First-principles data

C12H10Cl2HgN2O4 [P-1] by r²SCAN and r²SCAN+rVV10 -> highest infrared-active longitudinal optical mode frequency 3193 cm^-1
AgC4Mg3O12 [C2] by r²SCAN and HSE06 -> highest infrared-active longitudinal optical mode frequency 1585 cm^-1
HfMgO3 [R-3] by r²SCAN -> highest infrared-active longitudinal optical mode frequency 718 cm^-1
Cs2K2O5Te [P4_2/mnm] by r²SCAN -> highest infrared-active longitudinal optical mode frequency 712 cm^-1
LaO4Ta [C2/c] by r²SCAN -> highest infrared-active longitudinal optical mode frequency 820 cm^-1
K2Si4O9 [P63/m] by r²SCAN -> highest infrared-active longitudinal optical mode frequency 1167 cm^-1
AgGaSSe [I2_12_12_1] by r²SCAN -> highest infrared-active longitudinal optical mode frequency 365 cm^-1